Computed values

compound; symmetry; method; remark; result
C11H10N2O5S; P-1, No. 2; r2SCAN+rVV10; -; "closest C–H contact distance 1.08 angstrom; closest C–O contact distance 1.21 angstrom; closest C–N contact distance 1.27 angstrom; nearest-neighbour spacing d(C–C) 1.38 angstrom; closest O–S contact distance 1.42 angstrom"
Ba3In2Sn9; Immm, No. 71; r2SCAN; -; ρ × λ (worst axis) 43.8 ×10⁻¹⁶ Ω m²
Ba2Au3SnSb4; P-4m2, No. 115; r2SCAN+rVV10; -; "volume-normalised absorption cross-section of a small spherical particle in water over 400–700 nm 15 μm²/μm³; volume-normalised absorption cross-section of a small spherical particle in water over 700–1350 nm 5.4 μm²/μm³"
a-In0.64Si0.2Zn0.16O1.52; -; r2SCAN+rVV10; a learned potential made the glass; "constant-volume specific heat (harmonic approximation, 100 K) 0.185 J g⁻¹ K⁻¹; constant-volume specific heat (harmonic approximation, 150 K) 0.267 J g⁻¹ K⁻¹; constant-volume specific heat (harmonic approximation, 200 K) 0.330 J g⁻¹ K⁻¹; constant-volume specific heat (harmonic approximation, 250 K) 0.377 J g⁻¹ K⁻¹; constant-volume specific heat (harmonic approximation, 300 K) 0.412 J g⁻¹ K⁻¹; constant-volume specific heat (harmonic approximation, 400 K) 0.459 J g⁻¹ K⁻¹"
Ti13Ni6Pt12N6; Pm-3m; r2SCAN; -; volume per atom 13.1 Å3/atom
KLi2AcBi2; P-3m1, No. 164; r2SCAN+rVV10; -; "average atomic basin volume of potassium from Bader analysis 23.6 Å^3; average atomic basin volume of lithium from Bader analysis 4.5 Å^3; average atomic basin volume of actinium from Bader analysis 29.6 Å^3; average atomic basin volume of bismuth from Bader analysis 62.7 Å^3"
MgPtSn; F-43m; rVV10; without LO-TO splitting; maximum zone-center phonon frequency (no LO-TO splitting) 219 1/cm
CsRb2PuBr5; Immm, No. 71; r2SCAN+rVV10; -; net magnetization 0.67 μ_B/atom